1. V12Co (space group R-3m): r²SCAN magnetic moment 0.48 μB/formula unit
2. FeCo3Ge (space group Cmcm): r²SCAN magnetic moment 7.56 μB/formula unit
3. MnZn12 (space group Im-3): LDA (remark: another spin order may be lower) magnetic moment 2.23 μB/formula unit
4. BaNi2Cl6 (space group P-1): r2SCAN+U (remark: the magnetic order is undecided) magnetic moment 3.00 μB/formula unit
5. KNaMgH4 (space group I4mm): HSE06 magnetic moment 0.00 μB/formula unit
6. Li2Ti3O6 (space group C2): r²SCAN (remark: the magnetic order is undecided) magnetic moment 0.00 μB/formula unit
7. Ni2Cu (space group P-3m1): LDA (VWN) magnetic moment 0.85 μB/formula unit
8. KPbSb (space group P63/mmc): r²SCAN magnetic moment 0.00 μB/formula unit
9. CaPd2In (space group Fm-3m): r²SCAN magnetic moment 0.00 μB/formula unit
10. La2Co2Si2I (space group I4/mmm): r²SCAN magnetic moment 0.00 μB/formula unit
11. Ti2CH (space group P3m1): r²SCAN magnetic moment 0.00 μB/formula unit
12. CaRuF6 (space group C2/m): r2SCAN+rVV10 magnetic moment 0.00 μB/formula unit
13. W5Re2O22 (space group Cmc21): r2SCAN+U+rVV10 magnetic moment 0.00 μB/formula unit
14. WSeS (space group P-3m1): r2SCAN+D4 magnetic moment 0.00 μB/formula unit
15. Na2Pd3Ge5 (space group Ibam): r²SCAN magnetic moment 0.00 μB/formula unit
16. Na3BaLaO4 (space group Cm): r²SCAN magnetic moment 0.00 μB/formula unit
17. Rb6Li2MnW6O24·12H2O (space group R-3m): r2SCAN+U+rVV10 (remark: the magnetic order is undecided) magnetic moment 3.0 μB/formula unit
18. Hf4C3N (space group Pm-3m): r²SCAN magnetic moment 0.00 μB/formula unit
19. Th2InTe (space group Cmcm): r2SCAN+rVV10 magnetic moment 0.00 μB/formula unit
20. Ni6AgCu (space group P-1): GGA-PBEsol (remark: doubtful: it relaxed to a cell whose proportions differ from the given one's by over 8%; another spin order may be lower) magnetic moment 3.12 μB/formula unit
21. LiTl2IrO6 (space group P21/c): r²SCAN magnetic moment 2.0 μB/formula unit
22. SrPo (space group Fm-3m): HSEsol magnetic moment 0.00 μB/formula unit
23. Sr2CoWO6 (space group C2/m): r2SCAN+U magnetic moment 0.00 μB/formula unit
24. KNaNi2F6 (space group R32): r2SCAN+rVV10 magnetic moment 0.00 μB/formula unit
25. VO (space group Pmmn): r2SCAN+U magnetic moment 0.00 μB/formula unit
26. Zr2Ni (space group I4/mcm): GGA-PBEsol magnetic moment 0.00 μB/formula unit
27. Co2Au10InSn3 (space group Cm): HSE06 (remark: another spin order may be lower) magnetic moment 3.80 μB/formula unit
28. BaEuAl8 (space group Cmmm): GGA-PBE (remark: another spin order may be lower) magnetic moment 6.90 μB/formula unit
29. Ti7Ge (space group P-6m2): r²SCAN magnetic moment 0.00 μB/formula unit
30. Zr2VN3 (space group C2/m): LDA (remark: another spin order may be lower) magnetic moment 1.19 μB/formula unit
31. FeNiB2 (space group Amm2): r²SCAN (remark: other calculations of this phase find no net moment) magnetic moment 1.56 μB/formula unit
32. BaBiO2Br (space group Cmcm): HSE06 magnetic moment 0.00 μB/formula unit